crystal, space group, method, n-type carrier mobility at 600 K computed with AMSET [cm²/Vs], AMSET power factor at 600 K and optimal electron doping [μW/(cm K²)], "S (AMSET, ne = 10¹⁹ cm⁻³, T = 600 K) [μV/K]", peak n-type ZT at 600 K with an assumed lattice thermal conductivity, AMSET electron mobility along the second-best axis at 600 K [cm²/Vs], Fröhlich scattering rate for electrons in the pristine material at 600 K [per ps]
Cu4CdZnSn2S8, #111, "AMSET without the carriers' screening of phonons (r2SCAN's bands fitted to HSE06's, with spin-orbit coupling)", 209, 7.7, -181, 0.36, 203, 38.7